## Zr3Fe8Ga (space group No. 160)
r2SCAN results
states at the Fermi level: 0.56 per eV per atom